formula	space group	case	method	remark	formation energy [eV per atom]	expt.
Nb3MoAl2B2	P3m1, no. 156	-	PET-OMat-S (machine-learned potential)	-	-0.39	-
GdTi0.625V0.375O3	Pnma, no. 62	disordered solid solution	r2SCAN+U	-	-3.44	-
BaSr2Ni	Pnna	-	DFT-r2SCAN	-	0.05	-
Ca5Hg3	I4/mcm, no. 140	-	DFT-r2SCAN	-	-0.48	formation enthalpy = -360 kJ/mol (298 K, Knudsen effusion mass spectrometry)
Cu5Mg	R32	-	r2SCAN+SOC	-	0.00	-
CaLaPtGa	Amm2, no. 38	-	DFT-r2SCAN	-	-0.86	-
Ca3Pr2Pb4	P21/c	-	DFT-r2SCAN	-	-0.76	-
HfZrTi2N4	Pmm2	-	OFR2	-	-1.87	-
RbBaPuO4	I4mm, no. 107	-	r2SCAN+U	-	-2.87	-
In4SiS4	Cc, no. 9	-	DFT-PBEsol	-	-0.43	-
Hf3NbN	Pm-3m, no. 221	-	MS0	-	-0.72	-
Ti2Fe2Rh2SiAl	P-4m2	-	AM05	doubtful: it includes the strain energy of another functional's geometry	-0.80	-